Calculated properties

crystal  space group  functional  result
BaCu3P3  Pm-3n, No. 223  DFT (r2SCAN)  field gradient Vzz (Ba) 0.00 ×10²¹ V/m²; field gradient Vzz (Cu) 2.16 ×10²¹ V/m²; field gradient's asymmetry (Cu) 0.00; quadrupole coupling size (Cu) 11.5 MHz; highest NQR line (Cu) 5.74 MHz; field gradient Vzz (P) 5.66 ×10²¹ V/m²
Pd8CuSi2  Immm, No. 71  DFT (r2SCAN)  field gradient Vzz (Cu) 1.14 ×10²¹ V/m²; field gradient's asymmetry (Cu) 0.47; quadrupole coupling size (Cu) 6.04 MHz; highest NQR line (Cu) 3.13 MHz; field gradient Vzz (Si) 1.05 ×10²¹ V/m²; field gradient's asymmetry (Si) 0.30
RuHCl5  C2/c  r2SCAN+rVV10  field gradient Vzz (Ru) 4.99 ×10²¹ V/m²; field gradient's asymmetry (Ru) 0.52; quadrupole coupling size (Ru) 55.5 MHz; highest NQR line (Ru) 15.9 MHz; field gradient Vzz (H) 0.58 ×10²¹ V/m²; field gradient's asymmetry (H) 0.19
Pr2NiO4  P42/ncm, No. 138  r2SCAN+U  field gradient Vzz (Ni) 10.2 ×10²¹ V/m²; field gradient's asymmetry (Ni) 0.09; quadrupole coupling size (Ni) 39.8 MHz; highest NQR line (Ni) 19.9 MHz